Calculated properties

The (1-31) surface of Gd3Y13O24 (P1) was studied in r²SCAN, where its surface energy equals 1.07 J/m2. Within r²SCAN, Co2Be6B(0001) (P-62m) (remark: perhaps lowered by a distortion) is found to have a surface energy of 1.80 J/m2. Within r²SCAN, CaMgGe2O6(001) (C2/c) (O-terminated, with O, O and Ge beneath) is found to have a surface energy of 1.11 J/m2. FeZrCl6(0001) (P-31c) was studied in r2SCAN+rVV10, where its surface energy equals 0.10 J/m2. The (111) surface of NiPd3O8 (P4332) (no spin) was studied in r²SCAN (remark: may be polar), where its surface energy equals 1.59 J/m2. Within r2SCAN+rVV10, SnGeTe2(10-17) (R3m) is found to have a surface energy of 0.35 J/m2. Within r²SCAN, the (114) face of Cd2Nb2O7 (cadmium niobate) (I-42d) (remark: perhaps lowered by a distortion) is found to have a surface energy of 1.21 J/m2. AgScS2(01-12) (P3m1) was studied in r²SCAN, where its surface energy equals 0.50 J/m2. Within PBEsol, the (100) surface of ThCl4 (I41/a) (9.7 Å film) is found to have a surface energy of 0.15 J/m2. Cu2NiCl6(10-1) (C2/m) was studied in r2SCAN+U, where its surface energy equals 0.05 J/m2. Within r²SCAN, the (010) surface of V3W4Mo4 (C2/m) is found to have a surface energy of 3.24 J/m2. Cs2NaVO4(010) (P21/m) (15.3 Å film) was studied in r2SCAN+D3(BJ) (remark: doubtful: it includes the strain energy of another functional's geometry), where its surface energy equals 0.49 J/m2.